r2SCAN predicts that La3U2Tc4 (C2/m) has a mean Bader effective charge QB of La of 1.18 e, a mean Bader effective charge QB of U of 0.25 e and a mean Bader effective charge QB of Tc of -1.01 e. r2SCAN with HSE06's shift predicts that Si-Al-Li-O glass (cation ratio Si:Al:Li = 50:32:18) (remark: a learned potential made the glass) has a calculated band gap energy by the Tauc method of 6.542 eV and an index of refraction at 633 nm of 1.511. r2SCAN predicts that MnCo3 (R-3m) has a crystallographic density Dx of 8.32 g/cm^3, an E_hull (compound itself excluded from the hull) of 57 meV atom⁻¹, a cohesive energy (E_coh) of 4.42 eV per atom and an electronic DOS g(EF) of 0.57 per eV per atom. r2SCAN+rVV10 predicts that Au3In2Bi2 (C2/m) has a shear modulus G of 11.9 GPa, a tensile modulus of 33.3 GPa, a Poisson's ratio of 0.40, a crystallographic density Dx of 11.9 g/cm^3, a K of 52.2 GPa and a universal anisotropic index of 4.3. r2SCAN predicts that NbCr4Al (F-43m) has a shear modulus G of 99.6 GPa, a tensile modulus of 260 GPa, a Poisson's ratio of 0.31, a crystallographic density Dx of 6.91 g/cm^3, a K of 223 GPa and a universal anisotropic index of 0.07. r2SCAN with HSE06's shift gives silicon-tellurium-selenium glass (33 at.% Si, 10 at.% Te and 57 at.% Se) (remark: a learned potential made the glass) an index of refraction at 1550 nm of 2.173. r2SCAN gives Ca2NiRhGe2 (P-4m2) a minimum nickel–germanium bond distance d_min of 2.47 Å, a minimum rhodium–germanium bond distance d_min of 2.47 Å and a minimum calcium–nickel bond distance d_min of 3.03 Å. r2SCAN predicts that LiTa3O8 (C2/c) has a magnetic moment of 0.00 Bohr magnetons per atom. r2SCAN gives Sc2Ti2O7 (C2/m) (300 K) a lattice thermal conductivity along the a axis within a single 100 nm grain of 5.4 W/(m K), a single-grain lattice thermal conductivity κl (b axis, 100 nm grain) of 4.3 W/(m K) and an intragrain lattice thermal conductivity along c for a grain size of 100 nm of 4.3 W/(m K). optPBE-vdW predicts that Sc2Se2Te (R3m) has a hole eff. mass (directional harmonic avg.) of 0.438 mₑ, a Hill shear modulus of 18.34 GPa, a Hill-averaged Young's modulus of 45.46 GPa, a single-crystal elastic constant C11 of 85.65 GPa and a single-crystal elastic constant C12 of 20.80 GPa. r2SCAN predicts that LaZr3 (P4/mmm) has an unscreened plasma energy of the conduction electrons of 4.65 eV, a lowest principal unscreened plasma frequency of 4.06 eV, a lowest plasmon frequency of 12.70 eV, a −ε1/ε2 at 633 nm of 0.59, a solar absorptance αs (opaque) of 32 % and a daylight transmittance of a 10 nm film of 21 %. r2SCAN+U predicts that CsNi(SeO4)2 (R-3) has a formation energy relative to the convex hull of 57 meV atom⁻¹ and a crystallographic density Dx of 4.15 g/cm^3. r2SCAN gives Sr2MgRh3Zn4 (P-4m2) an EFG Vzz (Sr) of 2.75 ×10²¹ V/m², a η of the EFG at Sr of 0.18, an abs(CQ) for Sr of 20.3 MHz, a highest pure quadrupole resonance frequency of strontium of 3.37 MHz, an EFG Vzz (Mg) of 1.58 ×10²¹ V/m² and a η of the EFG at Mg of 0.00. MACE-MPA-0 (machine-learned potential) gives TiFe4Ir (F-43m) (uniaxially strained by +1.2% along [001]) an elastic strain energy of 1.146 meV atom⁻¹ and a uniaxial stress σ (positive in tension) of 2.392 GPa. r2SCAN+U predicts that BiMg2CrO6 (Cmcm) has an effective valence band density of states (300 K) of 8.8e+19 cm^-3, an energy offset ΔE to the next same-spin valence band of 0.31 eV and a magnitude of the VBM offset between spin channels of 2.23 eV. r2SCAN predicts that a (111) slab of CsCl-type PdBe (terminated by a half layer of Pd over Be) has a work function φ of 4.69 eV. r2SCAN+SOC predicts that K2RhF6 (P-3m1) has a magneto-crystalline anisotropy energy density K_MCA of -6.43 MJ/m³ and a magnetocrystalline energy of -5.2 meV per magnetic atom. r2SCAN+U predicts that Cr2VMoO6 (R3) has an elastic constant C15 of -13.3 GPa. r2SCAN with HSE06 band edges predicts that F on Se's site in BiRuSe (P21/c) (in the growth that favours it most) has an E_form at the VBM (q = +1) of 2.15 eV, an E_form at the VBM (q = 0) of 3.00 eV and an E_form at the VBM (q = -1) of 3.52 eV. r2SCAN+SOC gives holes in NaCd4P3 (R-3m) (remark: The undoped crystal's own electrons and holes change the coefficient by 10 μV/K or more up to 10¹⁸ per cm³ at 600 K and up to 10¹⁹ at 900 K, and the second set's often at heavier doping and lower temperature too. Those values, of which some even have their sign reversed, hang on the gap, and on giving electrons and holes the same relaxation time. r2SCAN usually makes a gap too narrow. HSE06 gives these bands a gap of 0.65 eV) a Seebeck coefficient (1e+18 cm⁻³ doping, 300 K) of 486 uV/K, a Seebeck coefficient (1e+19 cm⁻³ doping, 300 K) of 294 uV/K, a Seebeck coefficient (1e+20 cm⁻³ doping, 300 K) of 123 uV/K and a Seebeck coefficient (1e+21 cm⁻³ doping, 300 K) of 38 uV/K. r2SCAN+U predicts that monoclinic Ba2CoSi2O7 has a ratio of bulk to shear moduli (K/G) of 2.48, a longitudinal elastic wave velocity (vl) of 5.24 km s⁻¹, a shear wave velocity of 2.69 km s⁻¹, a vm of 3.01 km s⁻¹, a ΘD of 363 K and a κL,min of 0.97 W/(m K). r2SCAN predicts that Pt2ZnIn (P4/mmm) has an ε2 at 0.5 eV excluding the intraband (Drude) term of 56, an ε2 at 0.75 eV excluding the intraband (Drude) term of 24, an ε2 at 1 eV excluding the intraband (Drude) term of 23, an ε2 at 1.25 eV excluding the intraband (Drude) term of 17, an ε2 at 1.5 eV excluding the intraband (Drude) term of 13 and an ε2 at 2 eV excluding the intraband (Drude) term of 8.8. r2SCAN gives V3Zn3C (Fd-3m) a real dielectric function ε1(633 nm) of 0.90 and an Im(ε) at 633 nm of 17. r2SCAN gives BaPbLu4O8 (Amm2) (+1.5% biaxial strain in the (001) plane) a direction-averaged optical dielectric constant of 4.521 and a directionally averaged long-wavelength refractive index of 2.126.